Computed values

Calculations on cubic Po₂SO₃ (space group Pn3̄m, no. 224) with DFT-LDA yield a volume of the unit cell (Z = 2) of 198.0 Å³ and a volume per atom of 16.50 Å³.
Calculations on Y3Al11 (space group Immm) with r2SCAN meta-GGA yield a unit cell volume of 540.4 Å³, a number of formula units Z of 2 and a volume per atom of 19.30 Å³.
With r2SCAN+D3(BJ), we obtain for monoclinic Sb₄O₂S₂TeSe (space group Cm, no. 8) a cell volume of 477.3 Å³ and a number of atoms in the cell of 20.
With r2SCAN meta-GGA, we obtain for trigonal KNa₂AlV₂O₈ (space group P3̄m1, no. 164) a unit cell volume of 175.7 Å³, a number of formula units Z of 1 and a volume per atom of 12.55 Å³.
Calculations on orthorhombic KCu₈Se₂ (space group Cmmm, no. 65) with r2SCAN meta-GGA yield a unit cell volume (Z = 2) of 346.1 Å³ and a volume per atom of 15.73 Å³.
Calculations on Sc3InS6 (space group R3) with HSE06 hybrid DFT yield a cell volume (hexagonal axes, 30 atoms) of 641.1 Å³.
Calculations on tetragonal Co₃InAl₂ (space group P4/mmm, no. 123) with MACE-MPA-0 (machine-learned potential) yield a volume of the conventional unit cell (Z = 1) of 76.76 Å³.
Calculations on SrMgCu (space group Immm) with r2SCAN meta-GGA yield a unit-cell volume (12 atoms) of 320.8 Å³.
Calculations on monoclinic MgCo₂O₃ (space group C2/m, no. 12) with PET-OMat-S (machine-learned potential) yield a volume of the conventional unit cell (24 atoms) of 234.7 Å³ and a volume per atom of 9.779 Å³.
With r2SCAN meta-GGA, we obtain for SrYGa4 (space group I-4m2) a volume of the conventional unit cell (12 atoms) of 273.2 Å³.
Calculations on tetragonal NiCuAl₂ (space group P4/mmm, no. 123) with DFT (PBEsol) yield a cell volume V (4 atoms) of 48.99 Å³.
With r2SCAN meta-GGA, we obtain for tetragonal Sr₂Ca₂P₂O (space group I4/mmm, no. 139) a volume of the unit cell (Z = 2) of 328.7 Å³.
Calculations on tetragonal RbO₄Cl (space group P4₂/nmc, no. 137) with DFT (PBEsol) yield a volume of the unit cell of 209.2 Å³ and a number of atoms in the cell of 12.
With DFT (PBE), we obtain for ScCd3 (space group P63/mmc) a volume of the unit cell of 174.1 Å³ and a number of formula units Z of 2.
With r2SCAN meta-GGA, we obtain for hexagonal KLiS (space group P6₃/mmc, no. 194) a volume of the unit cell of 136.4 Å³ and a number of formula units Z of 2.
Calculations on hexagonal SrYAl₂Si₂ (space group P6₃/mmc, no. 194) with r2SCAN meta-GGA yield a conventional cell volume (Z = 2) of 270.2 Å³.